{"formula": "Ag5PS4Cl2", "sg": "Amm2, #38", "xc": "r²SCAN", "magnetic moment [μB/formula unit]": 0.00}
{"formula": "Zr2Co2In", "sg": "P4/mbm, #127", "xc": "r²SCAN", "total magnetic moment per formula unit [μB]": 0.00}